Compound & Symmetry & Method & Result \\
\hline
CrZrNbTe$_{4}$ & Cm, no. 8 & r2SCAN meta-GGA & unit cell volume 379.5 Å³; number of atoms in the cell 14 \\
gamma-CuBr & - & HSE06+D3 & unit cell volume (8 atoms) 177.8 Å³ \\
CsCl-type LiHg & Pm-3m & PET-OMat-S (machine-learned potential) & unit cell volume (2 atoms) 37.05 Å³ \\
MgIn$_{2}$S$_{4}$ & Imma, no. 74 & revPBE+D3 & unit cell volume (Z = 4) 610.1 Å³ \\
Li$_{2}$SnO$_{3}$ & P3$_{1}$12, no. 151 & r2SCAN meta-GGA & unit cell volume 172.1 Å³; number of formula units Z 3 \\
ordered PbCd$_{0.5}$Zn$_{0.5}$Se$_{2}$ & Pm, no. 6 & HSE06 hybrid DFT & unit cell volume (8 atoms) 256.9 Å³; volume per atom 32.12 Å³ \\
ordered PbS$_{0.5}$Se$_{0.5}$ & C2/m, no. 12 & r2SCAN meta-GGA & unit cell volume (16 atoms) 448.5 Å³ \\
Cd$_{2}$SSe & R3m, no. 160 & MACE-MPA-0 (machine-learned potential) & unit cell volume (hexagonal axes) 338.5 Å³; number of formula units Z 3; volume per atom 28.21 Å³ \\